First-principles data

* rhombohedral Mo$_{3}$W(02$\bar{2}$1) slab in No. 166, top layer Mo3W, then Mo3W: r2SCAN meta-GGA surface formation energy 3.15 J m⁻²
* monoclinic Al$_{2}$GaN$_{2}$P in No. 8: r2SCAN meta-GGA minimum optical phonon frequency ω$_{min}$ at the Γ point (imaginary modes negative) 168.2 1/cm
* cubic AlBiBa$_{2}$O$_{6}$ in No. 225, at 300 K: r2SCAN meta-GGA median phonon MFP for thermal transport 18 nm, median group velocity of heat-carrying phonons 3.2 km s⁻¹, κ-weighted median phonon relaxation time 6.8 ps
* NaSi2N3 in Cmc21: r2SCAN+rVV10 bulk modulus 202 GPa
* tetragonal AuNi$_{2}$Nb$_{2}$ in No. 127: r2SCAN meta-GGA N(E$_{F}$) with SOC 0.79 per eV per atom
* trigonal NpTl$_{3}$Li$_{2}$F$_{9}$ in No. 164: r2SCAN meta-GGA atomisation energy per atom 4.35 eV per atom, mass per unit volume 7.38 g/cc, DFT+SOC formation energy -2.880 eV per atom
* tetragonal Al$_{2}$RuFe in No. 123: r2SCAN meta-GGA ΔE$_{f}$ -0.47 eV per atom
* C2H5O3Re in P21/c, at 3 GPa: B1WC calculated E$_{gap}$ 4.84 eV
* monoclinic CdMg$_{5}$S$_{6}$ in No. 12: r2SCAN meta-GGA rms atomic displacement of magnesium per Cartesian direction at 298 K 0.097 angstrom, rms atomic displacement of cadmium per Cartesian direction at 298 K 0.094 angstrom, rms atomic displacement of sulfur per Cartesian direction at 298 K 0.084 angstrom
* cubic TlAuYLi in No. 216: r2SCAN meta-GGA ΔE$_{f}$ -0.59 eV per atom
* monoclinic IrNiSr$_{2}$O$_{6}$ in No. 14: r2SCAN+U shifted to the HSE06 gap calculated offset of the absorption onset above the band gap 0.03 eV, photon energy at which the direct absorption coefficient reaches 10 μm⁻¹ 2.30 eV, absorption coefficient at 589 nm from direct transitions 4.8 per μm, ideal solar conversion efficiency of a 0.5 micron thick PV cell without phonon-assisted absorption 21.8 %
* orthorhombic Tb$_{2}$S$_{3}$ in No. 62: r2SCAN meta-GGA average Bader charge of Tb 1.95 e, average Bader charge of S -1.30 e